First-principles data

compound; symmetry; case; method; remark; result
Y3Ni2Sn4; No. 12; -; r2SCAN; -; "ε_2 at 3 eV excluding the intraband (Drude) term 13; ε_2 at 5 eV excluding the intraband (Drude) term 10"
AgAlGeS4; I-4; -; r2SCAN; -; total (electronic + ionic) dielectric constant 7.8
GeSi7; No. 166; -; r2SCAN; -; heat of formation 0.00 eV per atom
La4SiBiN; No. 63; -; r2SCAN+rVV10; -; "saturation magnetization 0.072 T; electron spin polarisation at ε_F 41 %"
BaCO3; R3m; electrons; HSE06 + SOC; -; "thermoelectric power at room temperature and a carrier density of 1e+18 cm⁻³ -546 uV/K; thermoelectric power at room temperature and a carrier density of 1e+19 cm⁻³ -349 uV/K; thermoelectric power at room temperature and a carrier density of 1e+20 cm⁻³ -164 uV/K; thermoelectric power at room temperature and a carrier density of 1e+21 cm⁻³ -40 uV/K"
NaEuHgSb; No. 216; -; r2SCAN+rVV10; -; "mean Bader effective charge Q_B of Na 0.81 e; mean Bader effective charge Q_B of Eu 1.29 e; mean Bader effective charge Q_B of Hg -0.61 e; mean Bader effective charge Q_B of Sb -1.49 e"
Zn5SSe2Te2; Cm; -; SOGGA; -; electron band mass 0.09 m_e
WCrIr2; No. 139; -; r2SCAN; -; "optical absorption per unit volume of a small spherical particle in water between 400 and 700 nm 7.6 μm²/μm³; optical absorption per unit volume of a small spherical particle in water between 700 and 1350 nm 3.8 μm²/μm³"
beta-Si3N4; -; defect pair of an oxygen interstitial defect and a vacant silicon site (O_i–Vac_Si); PBE0; "v_Si–O_i can rearrange into a lower defect; v_Si can rearrange into a lower defect"; binding energy E_b for (Vac_Si-O_i)[3-] from Vac_Si[2-] + O_i[1-] (isolated defects minus complex) 1.06 eV
AgHg2GaTe4; No. 121; +2.4% biaxial strain in the (001) plane, other dimensions held; PBEsol; -; "strain energy E_s 10.47 meV per atom; average of the two in-plane principal stresses (tension taken as positive) 2.063 GPa"
Sc2Ni; No. 12; -; r2SCAN; -; heat of formation -0.32 eV per atom
Zn2AlCr3S8; No. 166; -; r2SCAN; -; electron band mass 0.79 m_e
Sr2Ca6RhPt; Fm-3m; -; r2SCAN; -; "V_zz at the Sr nucleus 0.00 ×10²¹ V/m²; V_zz at the Ca nucleus -4.31 ×10²¹ V/m²; EFG asymmetry parameter η at the Ca site 0.00; abs(C_Q) for Ca 4.25 MHz; frequency of the uppermost Ca NQR line 0.910 MHz; V_zz at the Rh nucleus 0.00 ×10²¹ V/m²"
BiTeI; No. 11; nitrogen incorporated on the tellurium sublattice (N_Te); HSE06; further charges may be stable; "(0/1-) thermodynamic transition level above the valence band edge 0.05 eV; (0/1-) thermodynamic transition level below the conduction band edge 1.68 eV"
LiYbF4; No. 88; -; r2SCAN; -; "F_vib(50 K) 53 meV per atom; F_vib(100 K) 52 meV per atom; F_vib(200 K) 41 meV per atom; F_vib(298 K) 22 meV per atom; F_vib(600 K) -75 meV per atom; F_vib(1000 K) -261 meV per atom"
Zn2Hf5N3; No. 166; -; r2SCAN; -; V/N 14.7 Å^3/atom
CdAlSbTe; R3m; electrons; r2SCAN + SOC; -; "maximum power factor per unit relaxation time (PF/τ) at room temperature 13 ×10¹⁰ W/(m K² s); maximum power factor per unit relaxation time (PF/τ) at 600 K 51 ×10¹⁰ W/(m K² s); maximum power factor per unit relaxation time (PF/τ) at 900 K 100 ×10¹⁰ W/(m K² s)"
HgHfCl6; R-3; -; LDA; -; V/N 23.0 Å^3/atom
W/a-HfO2 gate stack; -; -; r2SCAN with HSE06 band edges; "a learned potential made the glass; doubtful"; Schottky barrier to the valence band 3.967 eV
MoSeTe/Bi2Se3 heterobilayer; -; -; r2SCAN+rVV10 with HSE06 band edges; "unreliable, as it has next to no gap; this method failed a lab check: barrier for holes"; valence band offset E_v(Bi2Se3) − E_v(MoSeTe) -1.185 eV
K2OsF6; No. 164; -; r2SCAN; -; "electron effective mass for density of states calculations 18 m_e; N_C (300 K) 1.9e+21 per cm³; energy difference from the first conduction band to the next with the same spin 0.01 eV; DOS effective mass m*_DOS (holes) 24 m_e; effective density of states in the valence band at room temperature 3e+21 per cm³; separation of the two highest valence bands in the VBM spin channel 0.57 eV"
La16CuSi11; No. 81; -; r2SCAN; -; "density ρ 5.32 g/cc; energy relative to competing phases 23 meV per atom; energy of cohesion 4.91 eV per atom; D(E_F) 0.43 per eV per atom"
AuAlS2; No. 15; +0.75% biaxial strain in the (001) plane; r2SCAN; -; "frequency of the lowest Γ-point optical mode (negative values denote imaginary frequencies) 55.52 1/cm; average electronic part of the relative permittivity 7.691; n_avg (long-wavelength limit, mean over directions) 2.773"
LaZnIn; P63/mmc; -; r2SCAN; metallic, and in good metals electrons carry most of the heat; "bulk-to-shear modulus ratio 1.40; v_l 4.13 km/s; transverse sound velocity 2.50 km/s; average acoustic velocity 2.76 km/s; Debye temperature (Θ_D) 277 K; κ_min 0.58 W/(m·K)"
PdSnF6; No. 166; -; PBEsol; -; theoretical lowest direct bandgap 1.124 eV
Li2YSc3S6; No. 12; -; r2SCAN; -; V/N 18.4 Å^3/atom
ScTaO4; No. 30; vacant scandium site (Vac_Sc); r2SCAN with HSE06 band edges; further charges may be stable; "(2+/0) thermodynamic transition level above the valence band edge 1.11 eV; (2+/0) thermodynamic transition level below the conduction band edge 4.13 eV; (0/3-) thermodynamic transition level above the valence band edge 1.64 eV; (0/3-) thermodynamic transition level below the conduction band edge 3.60 eV"
Li3AmBr6; No. 5; -; r2SCAN+rVV10; -; theoretical energy band gap 0.49 eV
ZnIr2Ga; No. 225; on the lattice of ZnCo2Ga; r2SCAN; -; "average nearest-neighbor distance ⟨d_NN⟩ 2.456 Å; average distance from the Ir site to its 8 nearest neighbors 2.456 Å"
ThIrIn5; No. 123; -; r2SCAN; -; "real part ε_1 of the complex permittivity for 633 nm light 1.6; imaginary relative permittivity (2nk) at 633 nm 25"
Y2Mg; No. 123; -; r2SCAN; -; density of states at the Fermi level 1.05 per eV per atom
I4_1/a CaMoO4(001)/I4_1/a CaWO4(001) stack; -; -; r2SCAN+rVV10 with HSE06 band edges; -; "valence band offset E_v(CaMoO4) − E_v(CaWO4) 0.0895 eV; conduction band offset E_c(CaMoO4) − E_c(CaWO4) -0.672 eV"